Computed values

hexagonal HSeY (P-6m2, #187) by DFT-r2SCAN -> energy above hull (E_hull) 0.0 meV/atom, cohesive energy 4.66 eV per atom, calculated density 5.61 g/cm³
tetragonal AlMo4 (I4/m, #87) by DFT-r2SCAN -> DOS(EF) 0.54 per eV per atom
K2SrNb6Cl18 (R-3), at 300 K by DFT-r2SCAN -> lattice contribution to the thermal conductivity parallel to a 0.71 W/m-K, lattice thermal conductivity along the b axis 0.71 W/m-K, lattice part of the thermal conductivity along c 0.70 W/m-K
Y2(CO3)2(C2O4)·2H2O (Cmcm) by r2SCAN+rVV10 -> energy above hull (E_hull) 4 meV/atom, cohesive energy 5.72 eV per atom, calculated density 2.54 g/cm³
orthorhombic BiBrO2Sr (Cmcm, #63), bismuth-site vacancy (VBi) by r2SCAN with HSE06 band edges -> emission linewidth at 300 K for electron capture by the -2 charge state 0.55 eV
film of a-B0.5Sc0.5O0.91N0.39 on GaN by r2SCAN with hybrid band edges (remark: a learned potential made the glass) -> valence-band offset ΔEv (hole barrier) -0.019 eV
rhombohedral Ba3Cr2S6 (R-3c, #167) by DFT-HSE06 -> theoretical bandgap energy 2.11 eV
Ba2SiP2 (P21/c), holes by HSE06 + spin-orbit coupling -> Seebeck coefficient (1e+18 cm⁻³ doping, 900 K) 151 μV/K, Seebeck coefficient (1e+19 cm⁻³ doping, 900 K) 425 μV/K, Seebeck coefficient (1e+20 cm⁻³ doping, 900 K) 250 μV/K, Seebeck coefficient (1e+21 cm⁻³ doping, 900 K) 100 μV/K
rhombohedral Mn3O6W (R-3, #148) by r2SCAN+U -> in-plane electron effective mass m*ab 2.0 m_0, me*[001] 1.1 m_0
orthorhombic ordered In0.25Al0.75P0.5As0.5 (Amm2, #38) by DFT-PBEsol -> ΔEf -0.41 eV per atom
orthorhombic Ag5Au6Bi (Immm, #71) by DFT-r2SCAN -> perceptual lightness L* 88, redness (a*) -1, color parameter b* 11, C* 11
4H-NbSe2 (P-6m2) by r2SCAN+rVV10 -> percentage lattice strain Δa/a at 1% volume dilatation 0.13, percent change in lattice parameter c per 1% change in volume 0.74